Computed values

crystal; space group; case; theory; surface energy γ [J m⁻²]
CdSnGeSbP; P1, #1; (110) facet; DFT (r2SCAN); 0.5